formula & space group & method & ΔE_hull [meV per atom] & cohesion energy [eV/atom] & mass per unit volume [g cm⁻³] \\
\hline
C8H23Cl2N3V & Cc & r²SCAN+rVV10 & 114 & 4.04 & 1.33 \\